Formula	Space group	Method	Result	experimental value
tetragonal SrPd2As2	I4/mmm	r2SCAN meta-GGA	shear modulus μ 38 GPa; Young's modulus E 99 GPa	-
Fischer's salt (K3Co(NO2)6)	-	r2SCAN+U	shear modulus μ 15.4 GPa; Young's modulus E 38.7 GPa; Poisson's ratio (μ) 0.26; density 2.64 g/cm3; bulk modulus B 26.8 GPa; universal anisotropy 0.88	density = 2.64 g/cm³
orthorhombic IrPdZn6	Pmm2	r2SCAN meta-GGA	shear modulus μ 47.5 GPa; Young's modulus E 128 GPa; Poisson's ratio (μ) 0.35; density 10.4 g/cm3; bulk modulus B 141 GPa; universal anisotropy 0.71	-
orthorhombic TlPbAs3S6	Fdd2	r2SCAN meta-GGA	shear modulus μ 9.6 GPa; Young's modulus E 24.6 GPa; Poisson's ratio (μ) 0.28; density 4.88 g/cm3; bulk modulus B 18.1 GPa; universal anisotropy 0.57	density = 5.13 g/cm³ (edenharterite, calculated from X-ray cell)